First-principles data

At the vdW-DF-C09 level, BaSrAlTaO₆ [F4̄3m] shows a cell volume V (Z = 4) of 491.0 Å³.
At the DFT (r2SCAN) level, La₃Ni₇Ag₂ [R3̄m] shows a cell volume V (hexagonal axes) of 591.8 Å³ and a number of atoms in the cell of 36.
According to DFT (r2SCAN), Ca₁₂Be₁₇O₂₉ [F4̄3m] has a volume of the unit cell (232 atoms) of 2726 Å³.
According to DFT (r2SCAN), Nb [Pm-3n] has a unit-cell volume (8 atoms) of 148.0 Å³ and a volume per atom of 18.50 Å³.
According to MACE-MPA-0 (machine-learned potential), LaAuCu₄ [F4̄3m] has a volume of the conventional unit cell (24 atoms) of 390.3 Å³.
At the rev-vdW-DF2 level, GaPbTe [R-3m] shows a volume of the unit cell (hexagonal axes, Z = 6) of 579.5 Å³.
According to DFT (PBEsol), K3La3S3Te2Se [Cm] has a unit cell volume of 759.7 Å³ and a number of atoms in the cell of 24.
At the rigid-ion Morse (force field) level, ordered Si₀.₇₅Ge₀.₂₅O₂ [Immm] shows a unit cell volume (24 atoms) of 206.9 Å³.
According to PET-OMat-S (machine-learned potential), MgTl2Cl4 [C2/m] has a unit cell volume of 398.7 Å³, a number of formula units Z of 2 and a volume per atom of 28.48 Å³.
According to RPBE+D3, defect chalcopyrite CdAl₂Te₄ has a unit cell volume (14 atoms) of 459.7 Å³.
At the DFT (r2SCAN) level, SrCd(SeO₃)₂ [P2₁/c] shows a volume of the unit cell of 657.2 Å³, a number of formula units Z of 4 and a volume per atom of 16.43 Å³.
At the DFT (r2SCAN) level, V3Ru4Zn [R-3m] shows a conventional cell volume (hexagonal axes) of 318.3 Å³ and a number of atoms in the cell of 24.
According to DFT (r2SCAN), PmHoO₂Te [P2₁/m] has a cell volume of 210.6 Å³ and a number of atoms in the cell of 10.
According to PET-OMAD-S (machine-learned potential), Cs₂HgGeSe₄ [I4̄] has a unit cell volume of 534.9 Å³ and a number of atoms in the cell of 16.
According to DFT (LDA), AuInSn [F4̄3m] has a cell volume of 278.8 Å³ and a number of atoms in the cell of 12.
According to SevenNet-0 (machine-learned potential), Cu₂TlTe₂ [I4/mmm] has a cell volume V (10 atoms) of 250.5 Å³.
At the PET-MAD-S 1.6 (machine-learned potential) level, Si [C2/m] shows a conventional cell volume (16 atoms) of 336.4 Å³ and a volume per atom of 21.03 Å³.
At the PET-MAD-S 1.6 (machine-learned potential) level, HfSi4C5 [R3m] shows a unit cell volume (hexagonal axes) of 343.3 Å³ and a number of formula units Z of 3.
At the DFT (PBE) level, zinc-blende BSb shows a volume of the unit cell of 146.7 Å³, a number of atoms in the cell of 8 and a volume per atom of 18.34 Å³.
According to PET-OMAD-S (machine-learned potential), VPtGa [F-43m] has a unit cell volume of 197.5 Å³, a number of formula units Z of 4 and a volume per atom of 16.46 Å³.
At the PET-MAD-S 1.6 (machine-learned potential) level, LiYTe₂ [P3m1] shows a cell volume V of 125.9 Å³ and a number of atoms in the cell of 4.
According to DFT (r2SCAN), Sr₃Li₄Si₂ [C2/m] has a cell volume (18 atoms) of 461.2 Å³.
At the DFT (PBE) level, W₂Ag [Fmmm] shows a unit cell volume of 199.2 Å³ and a number of atoms in the cell of 12.
At the DFT (r2SCAN) level, Cd₃HgSTe₃ [Pm] shows a volume of the conventional unit cell of 262.6 Å³ and a number of formula units Z of 1.
According to DFT (PBEsol), InAl₂Sb₂As [Imm2] has a volume of the conventional unit cell of 344.8 Å³, a number of atoms in the cell of 12 and a volume per atom of 28.73 Å³.
At the DFT (PBE) level, Nb₄CNS₂ [P3̄m1] shows a volume of the unit cell of 109.8 Å³ and a number of atoms in the cell of 8.
At the DFT (r2SCAN) level, Tl₂UO₄ [I4/mmm] shows a unit cell volume (Z = 2) of 262.9 Å³.
At the DFT (PBEsol) level, Ba₂CuTeO₆ [I4/mmm] shows a conventional cell volume (20 atoms) of 266.1 Å³ and a volume per atom of 13.31 Å³.
According to hybrid DFT (HSE06), BaLuPd₂P₂ [P3̄m1] has a unit cell volume (6 atoms) of 125.9 Å³ and a volume per atom of 20.99 Å³.
At the SCAN level, C40 TaSi₂ [P6₄22] shows a unit cell volume (Z = 3) of 128.4 Å³.
At the DFT (r2SCAN) level, Mo2Cr4Zn3C3 [C2/c] shows a unit cell volume (48 atoms) of 565.0 Å³.
At the PET-OMAD-S (machine-learned potential) level, PtAg [I4₁/amd] shows a volume of the unit cell (Z = 4) of 125.6 Å³.